Computed values

compound & symmetry & system & method & remark & result \\
\hline
Ru$_{2}$Ge$_{3}$ & Pbcn & (100) surface, outermost layer half a plane of Ge, subsurface Ge and 2 Ru & r2SCAN & - & electron work function 4.73 eV \\
Mo$_{3}$Nb$_{7}$ & C2/m & on the lattice of Ta3Nb7 & PBEsol & - & electronic density of states near the Fermi level (within about 0.2 eV) 0.982 states/eV per atom \\
Bi$_{3}$AsS$_{6}$ & Cmc2$_{1}$ & holes & r²SCAN + spin-orbit coupling & The undoped crystal's own electrons and holes change the coefficient by 10 μV/K or more up to 10¹⁸ per cm³ at 900 K, and the second set's often at heavier doping and lower temperature too. Those values hang on the gap, and on giving electrons and holes the same relaxation time. r2SCAN usually makes a gap too narrow. HSE06 gives these bands a gap of 1.38 eV & absolute Seebeck coefficient S(T = 600 K) at doping level N = 1e+18 cm⁻³ 729 μV K⁻¹; absolute Seebeck coefficient S(T = 600 K) at doping level N = 1e+19 cm⁻³ 531 μV K⁻¹; absolute Seebeck coefficient S(T = 600 K) at doping level N = 1e+20 cm⁻³ 333 μV K⁻¹; absolute Seebeck coefficient S(T = 600 K) at doping level N = 1e+21 cm⁻³ 135 μV K⁻¹ \\
Sn4SeS5 & C2/m & - & r²SCAN+rVV10 & - & K$_{0}$ 28 GPa \\
MgLa2GeO6 & R-3 & +2% uniaxial strain along [11-20] & HSE06 & - & calculated E$_{g}$ (direct) 6.013 eV; ΔE vs. the undeformed cell 3.510 meV per atom; applied uniaxial stress (σ > 0 for tension) 4.897 GPa \\
BaAu2 & P6/mmm & - & PBEsol & doubtful & mean Fermi speed 6.200 10⁵ m/s \\
CaY$_{4}$Pt$_{5}$ & P4/mmm & - & r2SCAN & metallic, and in good metals electrons carry most of the heat & K/μ 2.63; compressional wave velocity 3.82 km s⁻¹; shear-wave speed c$_{s}$ 1.92 km s⁻¹; Debye-averaged speed of sound 2.15 km s⁻¹; θ$_{D}$ 231 K; glass limit of κ$_{lat}$ 0.56 W/m·K \\
K4Fe2O5 & P21/c & - & r²SCAN+U & - & mean onsite force constant of the potassium atoms 52 N/m; mean onsite force constant of the iron atoms 329 N/m; mean onsite force constant of the oxygen atoms 159 N/m \\
I4/m Ti5Te4(100) on Cmc21 BaZnF4(010) & - & - & r²SCAN+rVV10 & - & d$_{min}$ (film–substrate) 1.91 Å; interfacial dipole 0.41 eV \\
BiTeCl & P6$_{3}$mc & - & HSE06 + spin-orbit coupling & - & Seebeck coefficient S$_{a}$ of the undoped material at 600 K -410 μV K⁻¹; Seebeck coefficient S$_{a}$ of the undoped material at 900 K -322 μV K⁻¹; intrinsic S$_{cc}$(600 K) 309 μV K⁻¹; intrinsic S$_{cc}$(900 K) 265 μV K⁻¹ \\
In(TeO$_{3}$)F & P2$_{1}$/c & holes & r²SCAN + spin-orbit coupling & - & absolute Seebeck coefficient S(T = 900 K) at doping level N = 1e+18 cm⁻³ 822 μV K⁻¹; absolute Seebeck coefficient S(T = 900 K) at doping level N = 1e+19 cm⁻³ 624 μV K⁻¹; absolute Seebeck coefficient S(T = 900 K) at doping level N = 1e+20 cm⁻³ 426 μV K⁻¹; absolute Seebeck coefficient S(T = 900 K) at doping level N = 1e+21 cm⁻³ 232 μV K⁻¹ \\
Gd$_{2}$ZnFeO$_{6}$ & R-3 & - & r²SCAN+U & - & Gd atomic magnetic moment μ(Gd) 6.86 Bohr magnetons; Zn atomic magnetic moment μ(Zn) -0.05 Bohr magnetons; Fe atomic magnetic moment μ(Fe) 3.60 Bohr magnetons \\